DFT results

formula, symmetry, system, functional, remark, result
Ti2VO6, "P42/mnm, #136", -, r2SCAN+U, -, mean Bader basin volume (Ti) 6.8 Å³; mean Bader basin volume (V) 6.9 Å³; mean Bader basin volume (O) 12.0 Å³
Ti4Ta2Au3C3, C2/c, -, r²SCAN, -, plasma frequency 2.97 eV; rms Fermi velocity 3.31 ×10⁵ m/s; resistivity times mean free path 20.0 ×10⁻¹⁶ Ω m²; lowest plasma frequency 2.66 eV; highest plasma frequency 3.11 eV; resistivity times mean free path along best axis 18.6 ×10⁻¹⁶ Ω m²
VCo2Pt3, "Cmmm, #65", -, r²SCAN, -, nearest neighbours (Co–Co) 2.61 Å; nearest neighbours (V–Co) 2.64 Å; nearest neighbours (Co–Pt) 2.65 Å
NaSbP2S6, "P21, #4", electrons as charge carriers, r2SCAN + SOC, -, highest power factor over relaxation time (300 K) 5.5 ×10¹⁰ W/(m K² s); highest power factor over relaxation time (600 K) 9.6 ×10¹⁰ W/(m K² s); highest power factor over relaxation time (900 K) 11 ×10¹⁰ W/(m K² s)
lead-tin yellow type I (Pb2SnO4), "P42/mbc, #135", temp. 600 K, r²SCAN, -, lattice thermal conductivity within one 100 nm grain (a) 1.0 W/(m K); lattice thermal conductivity within one 100 nm grain (b) 1.0 W/(m K); lattice thermal conductivity within one 100 nm grain (c) 2.0 W/(m K)
Ti3Mn2Si3, "Cmcm, #63", -, r²SCAN, -, log moment slope with log volume 2.44; hydrostatic bulk modulus 124 GPa
Al4P3As, "Pmm2, #25", -, r²SCAN, -, electron effective mass 0.31 m_e
Ti5VC5, "C2/m, #12", -, r²SCAN, "metallic, and in good metals electrons carry most of the heat", electronic thermal conductivity by Wiedemann Franz at 300 K 22 W/(m K); bulk over shear modulus 1.45; longitudinal sound speed 9.60 km/s; transverse sound speed 5.75 km/s; mean sound speed 6.36 km/s; Debye temperature 859 K; minimum lattice thermal conductivity 2.4 W/(m K)
Y10Ga3Te3, "P-62m, #189", -, r²SCAN, -, formation energy -0.9 eV/atom
Cd2Si2PAs3, "Cm, #8", "P1-ordered, unlike-pair fraction 50%", r²SCAN, -, density of states within about 0.4 eV of the Fermi level 0.101 states/eV per atom; energy relative to the C2 order 97.96 meV/atom
Pd2Pt3Zn3, "Immm, #71", -, r²SCAN, -, shear modulus 56.5 GPa; Young's modulus 154 GPa; Poisson ratio 0.37; density 14.3 g/cm³; hydrostatic bulk modulus 190 GPa; universal anisotropy index 1.1
C2H10F7N2Ta, C2/c, -, r2SCAN+rVV10, -, elastic constant (C46) 2.0 GPa